Cu$_{2}$BeSnSe$_{4}$ [I$\bar{4}$, no. 82], Sb$_\text{Sn}$ defect, in the growth that favours it most; r²SCAN with HSE06 band edges; defect formation energy at the valence band maximum (q = +1) 0.24 eV; defect formation energy at the valence band maximum (q = 0) 0.89 eV; defect formation energy at the valence band maximum (q = -1) 1.99 eV
Cs$_{2}$RbYF$_{6}$ [Fm$\bar{3}$m, no. 225]; r²SCAN shifted to the HSE06 gap; static index of refraction (electronic only) 1.46; electronic part of the relative permittivity (ε$_{el}$) 2.14; n at 589 nm 1.47; Abbe number 87; absorption threshold for vertical transitions at α = 1 μm⁻¹ 8.50 eV; theoretical E$_{onset}$ − E$_{g}$ 0.08 eV
AgAuCl$_{4}$ [C2/c, no. 15], V$_\text{Ag}$ defect; r²SCAN+rVV10 with HSE06 band edges (remark: further charges may be stable); emission linewidth at 300 K for electron capture by the 0 charge state 0.32 eV
ordered BeTe$_{0.5}$S$_{0.5}$ [I$\bar{4}$2d, no. 122]; DFT (r2SCAN); CBM effective mass 0.37 mₑ
Y2Cu3AuGa4 [P-4m2]; DFT (r2SCAN); electric field gradient V$_{zz}$ at Y 2.73 ×10²¹ V/m²; Y-site field-gradient asymmetry parameter 0.18
RaMgPb [P4/nmm]; DFT (r2SCAN); density of states at the Fermi energy including spin-orbit interaction 0.06 per eV per atom
Tl2Zn3RhF12 [C2/m]; DFT (r2SCAN); energy above hull (E$_{hull}$) 51 meV/atom; cohesive energy per atom 3.58 eV atom⁻¹; density ρ 5.40 g/cm^3; heat of formation with spin-orbit effects included -2.193 eV atom⁻¹
CoNiAl$_{2}$ [Pmma, no. 51]; DFT-LDA (remark: doubtful: it includes the strain energy of another functional's geometry); formation energy per atom -0.69 eV atom⁻¹
Al$_{2}$NbVTe$_{6}$ [C2/m, no. 12]; r²SCAN+rVV10 (remark: the magnetic order is undecided); maximum local magnetic moment 2.14 μB; saturation magnetic polarisation J$_{s}$ 0.08 T; absolute spin polarisation at the Fermi level 27 %; energy by which FM order is favored over the best competing order 3 meV per magnetic atom
CaZnMnF$_{6}$ [P$\bar{3}$1c, no. 163]; r²SCAN+U shifted to the HSE06 gap; absorption threshold for vertical transitions at α = 1 μm⁻¹ 6.27 eV; theoretical E$_{onset}$ − E$_{g}$ 1.11 eV; absorption threshold for vertical transitions at α = 10 μm⁻¹ 8.30 eV; α at 589 nm (direct transitions only) 0.00 per μm; ideal solar cell efficiency for a 0.5 μm thick absorber with direct absorption only 0.0 %
SrBi$_{2}$O$_{4}$ [R$\bar{3}$m, no. 166]; r²SCAN+rVV10; electron eff. mass (ab plane) 1.1 mₑ; m$_{e}$*[001] 42 mₑ
luzonite-type InGa3P4 [P-43m], interstitial H; hybrid DFT (HSE06); transition level (+/-) above E$_{v}$ 1.37 eV; transition level (+/-) below E$_{c}$ 0.67 eV
CsC$_{4}$O$_{3}$SF$_{9}$ [P2$_{1}$, no. 4]; r²SCAN and r²SCAN+rVV10; ε$_{s}$ 3.0
Ca$_{3}$Hf$_{2}$Ge [Pm, no. 6]; DFT (r2SCAN); atomic volume 30.0 Å3/atom
K$_{2}$InUBr$_{6}$ [C2/m, no. 12]; hybrid DFT (HSE06); theoretical energy band gap 2.80 eV
epsilon-Hf$_{3}$N$_{2}$; DFT (r2SCAN); imaginary dielectric function ε$_{2}$ (interband only) at 3 eV 9.1; imaginary dielectric function ε$_{2}$ (interband only) at 5 eV 4.9